[DFT (r2SCAN)] Er(SeO₃)Cl (space group Pnma), calculated at 600 K: wavenumber below which modes carry 50% of the heat in a polycrystal with 100 nm grains = 47 1/cm, wavenumber below which modes carry 90% of the heat in a polycrystal with 100 nm grains = 203 1/cm
[DFT (PBEsol)] Sr4AsSe2I (space group P2/m): V/N = 31.7 A^3/atom
[r2SCAN+SOC] K₂BaMnV₂O₈ (space group P3̄m1), (112̄0) plane strained biaxially by -2%: magnetic moment per atom = 0.36 μ_B/atom
[DFT (r2SCAN)] YTaB4 (space group P6/mmm): bulk modulus B0 = 233 GPa